Calculated properties

Calculations on TiS3 [P21/m] with r²SCAN+rVV10 yield a magnetic moment per formula unit of 0.00 μB.
Calculations on RbCu2Cl3 [Cmc21] with HSE06 hybrid DFT yield a net moment per formula unit of 0.00 μB.
Calculations on Ba4Fe4O11 [Amm2] with r²SCAN+U yield a net magnetic moment of 0.00 μB/formula unit.
Calculations on Li2CoTeO6 [R-3] with r²SCAN+U yield a net moment of 0.00 μB/formula unit.